AgBe2InTe4 (I-42m) by r²SCAN+rVV10 => magnetic moment 0.00 μB per formula unit
Ba2SrCaV2W2O12 (R-3) by HSE06 => magnetic moment 0.00 μB per formula unit
SrMgCrF7 (P2_1/c) by r²SCAN+U (remark: the magnetic order is undecided) => magnetic moment 3.0 μB per formula unit
Fe2PtPd3Ni2 (Pmmm) by PBEsol (remark: another spin order may be lower) => magnetic moment 9.12 μB per formula unit
Rb3Sc7Zr3S15 (Cm) by r²SCAN => magnetic moment 0.00 μB per formula unit
FeNi5 (P-62m) by HISS (remark: another spin order may be lower) => magnetic moment 7.42 μB per formula unit
LiB6C (C2/m) by r²SCAN => magnetic moment 0.00 μB per formula unit
SrFeNO2 (P4/mmm) by r²SCAN (remark: another spin order may be lower) => magnetic moment 2.72 μB per formula unit
CaCu5-type YNi5 by r²SCAN => magnetic moment 1.89 μB per formula unit
Eu3MgSi2O8 (C2/c) by r²SCAN => magnetic moment 21.0 μB per formula unit
Fe6PtNi (P4/mmm) by vdW-DF-cx (remark: another spin order may be lower) => magnetic moment 17.24 μB per formula unit
MnFe2Co3 (C2/m) by HISS (remark: another spin order may be lower) => magnetic moment 14.99 μB per formula unit
Ga2OSe2 (Cm) by r²SCAN+rVV10 => magnetic moment 0.00 μB per formula unit
Y2CoVN4 (C2/m) by HSE06 (remark: the magnetic order is undecided) => magnetic moment 1.00 μB per formula unit
ε-Ag3Sn (Pmmn) by r²SCAN => magnetic moment 0.00 μB per formula unit
Al2SnS4 (P4_32_12) by r²SCAN+rVV10 => magnetic moment 0.00 μB per formula unit
MnFeNi6 (Fm-3m) by r²SCAN => magnetic moment 10.91 μB per formula unit
aluminum arsenite (P-31m) by r²SCAN+rVV10 => magnetic moment 0.00 μB per formula unit
MnCo5Tl6 (Cmmm) by HSE06 (remark: another spin order may be lower) => magnetic moment 14.74 μB per formula unit
Mn7Al10Pb2 (P4/nmm) by r²SCAN (remark: the magnetic order is undecided) => magnetic moment 0.00 μB per formula unit
IrCo2Al2Ga (I4/mmm) by HSE06 (remark: another spin order may be lower) => magnetic moment 1.45 μB per formula unit
MoNi4Pt3 (Immm) by r²SCAN => magnetic moment 3.11 μB per formula unit
MnFe3In4O12 (C2/c) by r²SCAN+U+rVV10 => magnetic moment 0.00 μB per formula unit
Os2TaIn (Fm-3m) by r²SCAN => magnetic moment 0.00 μB per formula unit
LiAgBi (P63/mmc) by r²SCAN => magnetic moment 0.00 μB per formula unit
perovskite manganese(II) titanate by PBEsol (remark: not the ground state) => magnetic moment 5.0 μB per formula unit
Ge2MoCl7 (P3) by r²SCAN+D4 => magnetic moment 0.00 μB per formula unit
MnNb15O11 (P4/mmm) by PBEsol => magnetic moment 0.00 μB per formula unit
K5InS4 (Pbca) by r²SCAN+rVV10 => magnetic moment 0.00 μB per formula unit
TiCo5 (P-62m) by PBEsol (remark: another spin order may be lower) => magnetic moment 4.84 μB per formula unit
KScCu2Sn2 (R-3m) by r²SCAN => magnetic moment 0.00 μB per formula unit
RbMgH3 (Pm-3m) by r²SCAN => magnetic moment 0.00 μB per formula unit